First-principles data

* Bi2O2Se in #139, holes: r2SCAN with spin–orbit coupling (remark: The undoped crystal's own electrons and holes change the coefficient by 10 μV/K or more up to 10¹⁸ per cm³ at 600 K and up to 10¹⁹ at 900 K, and the second set's often at heavier doping and lower temperature too. Those values, of which some even have their sign reversed, hang on the gap, and on giving electrons and holes the same relaxation time. r2SCAN usually makes a gap too narrow. HSE06 gives these bands a gap of 0.82 eV) Seebeck coefficient at 300 K (doping 1e+18 per cm³) 622 μV/K, Seebeck coefficient at 300 K (doping 1e+19 per cm³) 424 μV/K, Seebeck coefficient at 300 K (doping 1e+20 per cm³) 228 μV/K, Seebeck coefficient at 300 K (doping 1e+21 per cm³) 88 μV/K
* Hf7CeO16 in #2, holes: DFT-HSE06 Seebeck coefficient at 300 K (doping 1e+18 per cm³) 686 μV/K, Seebeck coefficient at 300 K (doping 1e+19 per cm³) 488 μV/K, Seebeck coefficient at 300 K (doping 1e+20 per cm³) 289 μV/K, Seebeck coefficient at 300 K (doping 1e+21 per cm³) 81 μV/K
* MgBi2Se4 in #166, holes: r2SCAN with spin–orbit coupling (remark: The undoped crystal's own electrons and holes change the coefficient by 10 μV/K or more up to 10¹⁸ per cm³ at 600 K and up to 10¹⁹ at 900 K, and the second set's often at heavier doping and lower temperature too. Those values, of which some even have their sign reversed, hang on the gap, and on giving electrons and holes the same relaxation time. r2SCAN usually makes a gap too narrow. HSE06 gives these bands a gap of 0.51 eV) Seebeck coefficient at 300 K (doping 1e+18 per cm³) 365 μV/K, Seebeck coefficient at 300 K (doping 1e+19 per cm³) 186 μV/K, Seebeck coefficient at 300 K (doping 1e+20 per cm³) 75 μV/K, Seebeck coefficient at 300 K (doping 1e+21 per cm³) 23 μV/K
* IrGa2 in Cmcm, electrons: HSE06 with spin–orbit coupling Seebeck coefficient at 300 K (doping 1e+18 per cm³) 1 μV/K, Seebeck coefficient at 300 K (doping 1e+19 per cm³) 1 μV/K, Seebeck coefficient at 300 K (doping 1e+20 per cm³) 2 μV/K, Seebeck coefficient at 300 K (doping 1e+21 per cm³) 3 μV/K
* TlBa2O7H7 in #15, electrons: r2SCAN with spin–orbit coupling Seebeck coefficient at 300 K (doping 1e+18 per cm³) -411 μV/K, Seebeck coefficient at 300 K (doping 1e+19 per cm³) -220 μV/K, Seebeck coefficient at 300 K (doping 1e+20 per cm³) -73 μV/K
* hexagonal CuSe, electrons: r2SCAN with spin–orbit coupling (remark: The undoped crystal's own electrons and holes change the coefficient by 10 μV/K or more up to 10²¹ per cm³ at 300 K, up to 10²¹ at 600 K and up to 10²¹ at 900 K, and the second set's often at heavier doping and lower temperature too. Those values, of which some even have their sign reversed, hang on the overlap, and on giving electrons and holes the same relaxation time. r2SCAN can close a real gap) Seebeck coefficient at 300 K (doping 1e+18 per cm³) 8 μV/K, Seebeck coefficient at 300 K (doping 1e+19 per cm³) 8 μV/K, Seebeck coefficient at 300 K (doping 1e+20 per cm³) 8 μV/K, Seebeck coefficient at 300 K (doping 1e+21 per cm³) 9 μV/K
* BiGaTeO6 in P312, holes: HSE06 with spin–orbit coupling Seebeck coefficient at 300 K (doping 1e+18 per cm³) 478 μV/K, Seebeck coefficient at 300 K (doping 1e+19 per cm³) 284 μV/K, Seebeck coefficient at 300 K (doping 1e+20 per cm³) 118 μV/K, Seebeck coefficient at 300 K (doping 1e+21 per cm³) 40 μV/K
* C16H11Cl4CsO6 in #2, holes: HSE06 with spin–orbit coupling (remark: The holes are so heavy that they may hop rather than move in bands, which the calculation assumes) Seebeck coefficient at 300 K (doping 1e+18 per cm³) 720 μV/K, Seebeck coefficient at 300 K (doping 1e+19 per cm³) 522 μV/K, Seebeck coefficient at 300 K (doping 1e+20 per cm³) 322 μV/K, Seebeck coefficient at 300 K (doping 1e+21 per cm³) 116 μV/K
* Pb3La5P in #193, holes: r2SCAN with spin–orbit coupling (remark: The undoped crystal's own electrons and holes change the coefficient by 10 μV/K or more up to 10²⁰ per cm³ at 300 K, up to 10²¹ at 600 K and up to 10²¹ at 900 K, and the second set's often at heavier doping and lower temperature too. Those values, of which some even have their sign reversed, hang on the gap, and on giving electrons and holes the same relaxation time. r2SCAN can close a real gap. HSE06 gives these bands no gap) Seebeck coefficient at 300 K (doping 1e+18 per cm³) -42 μV/K, Seebeck coefficient at 300 K (doping 1e+19 per cm³) -32 μV/K, Seebeck coefficient at 300 K (doping 1e+20 per cm³) 58 μV/K, Seebeck coefficient at 300 K (doping 1e+21 per cm³) 28 μV/K
* Ba2ZnScB3O9 in #2, holes: HSE06 with spin–orbit coupling (remark: The holes are so heavy that they may hop rather than move in bands, which the calculation assumes) Seebeck coefficient at 300 K (doping 1e+18 per cm³) 756 μV/K, Seebeck coefficient at 300 K (doping 1e+19 per cm³) 557 μV/K, Seebeck coefficient at 300 K (doping 1e+20 per cm³) 358 μV/K, Seebeck coefficient at 300 K (doping 1e+21 per cm³) 156 μV/K
* Zr2Pd2InBi in I-42d, holes: r2SCAN with spin–orbit coupling (remark: The undoped crystal's own electrons and holes change the coefficient by 10 μV/K or more up to 10¹⁹ per cm³ at 600 K and up to 10²⁰ at 900 K, and the second set's often at heavier doping and lower temperature too. Those values, of which some even have their sign reversed, hang on the gap, and on giving electrons and holes the same relaxation time. HSE06 gives these bands a gap of 0.56 eV) Seebeck coefficient at 300 K (doping 1e+18 per cm³) 589 μV/K, Seebeck coefficient at 300 K (doping 1e+19 per cm³) 392 μV/K, Seebeck coefficient at 300 K (doping 1e+20 per cm³) 205 μV/K, Seebeck coefficient at 300 K (doping 1e+21 per cm³) 69 μV/K
* MgAsS3 in #12, electrons: HSE06 with spin–orbit coupling Seebeck coefficient at 300 K (doping 1e+18 per cm³) -565 μV/K, Seebeck coefficient at 300 K (doping 1e+19 per cm³) -368 μV/K, Seebeck coefficient at 300 K (doping 1e+20 per cm³) -180 μV/K, Seebeck coefficient at 300 K (doping 1e+21 per cm³) -57 μV/K
* Ga2Ge2O7 in C2/m, electrons: r2SCAN with spin–orbit coupling Seebeck coefficient at 300 K (doping 1e+18 per cm³) -332 μV/K, Seebeck coefficient at 300 K (doping 1e+19 per cm³) -151 μV/K, Seebeck coefficient at 300 K (doping 1e+20 per cm³) -41 μV/K
* SnLa2S5 in #55, electrons: HSE06 with spin–orbit coupling Seebeck coefficient at 300 K (doping 1e+18 per cm³) -304 μV/K, Seebeck coefficient at 300 K (doping 1e+19 per cm³) -132 μV/K, Seebeck coefficient at 300 K (doping 1e+20 per cm³) -41 μV/K
* Bi2MgBa2 in #36, electrons: HSE06 with spin–orbit coupling Seebeck coefficient at 300 K (doping 1e+18 per cm³) -240 μV/K, Seebeck coefficient at 300 K (doping 1e+19 per cm³) -133 μV/K, Seebeck coefficient at 300 K (doping 1e+20 per cm³) -59 μV/K
* Ir2SrB2 in #70, holes: r2SCAN with spin–orbit coupling (remark: The undoped crystal's own electrons and holes change the coefficient by 10 μV/K or more up to 10²¹ per cm³ at 300 K, up to 10²¹ at 600 K and up to 10²¹ at 900 K, and the second set's often at heavier doping and lower temperature too. Those values hang on the overlap, and on giving electrons and holes the same relaxation time. r2SCAN can close a real gap. HSE06 gives these bands no gap) Seebeck coefficient at 300 K (doping 1e+18 per cm³) 17 μV/K, Seebeck coefficient at 300 K (doping 1e+19 per cm³) 17 μV/K, Seebeck coefficient at 300 K (doping 1e+20 per cm³) 18 μV/K, Seebeck coefficient at 300 K (doping 1e+21 per cm³) 21 μV/K
* AlZn2AgTe4 in #121, electrons: HSE06 with spin–orbit coupling Seebeck coefficient at 300 K (doping 1e+18 per cm³) -239 μV/K, Seebeck coefficient at 300 K (doping 1e+19 per cm³) -86 μV/K, Seebeck coefficient at 300 K (doping 1e+20 per cm³) -50 μV/K
* AlY2F9 in #164, holes: r2SCAN with spin–orbit coupling (remark: The holes are so heavy that they may hop rather than move in bands, which the calculation assumes) Seebeck coefficient at 300 K (doping 1e+18 per cm³) 814 μV/K, Seebeck coefficient at 300 K (doping 1e+19 per cm³) 616 μV/K, Seebeck coefficient at 300 K (doping 1e+20 per cm³) 417 μV/K, Seebeck coefficient at 300 K (doping 1e+21 per cm³) 217 μV/K
* melilite-type ZnCa2Ge2O7, holes: HSE06 with spin–orbit coupling Seebeck coefficient at 300 K (doping 1e+18 per cm³) 716 μV/K, Seebeck coefficient at 300 K (doping 1e+19 per cm³) 517 μV/K, Seebeck coefficient at 300 K (doping 1e+20 per cm³) 321 μV/K, Seebeck coefficient at 300 K (doping 1e+21 per cm³) 134 μV/K
* NaTl-type GaLi, electrons: HSE06 with spin–orbit coupling Seebeck coefficient at 300 K (doping 1e+18 per cm³) -2 μV/K, Seebeck coefficient at 300 K (doping 1e+19 per cm³) -3 μV/K, Seebeck coefficient at 300 K (doping 1e+20 per cm³) -11 μV/K, Seebeck coefficient at 300 K (doping 1e+21 per cm³) -43 μV/K
* ordered Mg0.5Cd0.5Te in #122, holes: r2SCAN with spin–orbit coupling Seebeck coefficient at 300 K (doping 1e+18 per cm³) 513 μV/K, Seebeck coefficient at 300 K (doping 1e+19 per cm³) 317 μV/K, Seebeck coefficient at 300 K (doping 1e+20 per cm³) 139 μV/K, Seebeck coefficient at 300 K (doping 1e+21 per cm³) 42 μV/K
* ordered SiTe1.5S0.5 in #8, electrons: HSE06 with spin–orbit coupling Seebeck coefficient at 300 K (doping 1e+18 per cm³) -414 μV/K, Seebeck coefficient at 300 K (doping 1e+19 per cm³) -222 μV/K, Seebeck coefficient at 300 K (doping 1e+20 per cm³) -74 μV/K
* Ta3SnS6 in #193, electrons: HSE06 with spin–orbit coupling Seebeck coefficient at 300 K (doping 1e+18 per cm³) 10 μV/K, Seebeck coefficient at 300 K (doping 1e+19 per cm³) 10 μV/K, Seebeck coefficient at 300 K (doping 1e+20 per cm³) 10 μV/K, Seebeck coefficient at 300 K (doping 1e+21 per cm³) 13 μV/K
* Ta2Sr2O7 in #63, electrons: HSE06 with spin–orbit coupling Seebeck coefficient at 300 K (doping 1e+18 per cm³) -502 μV/K, Seebeck coefficient at 300 K (doping 1e+19 per cm³) -306 μV/K, Seebeck coefficient at 300 K (doping 1e+20 per cm³) -130 μV/K, Seebeck coefficient at 300 K (doping 1e+21 per cm³) -34 μV/K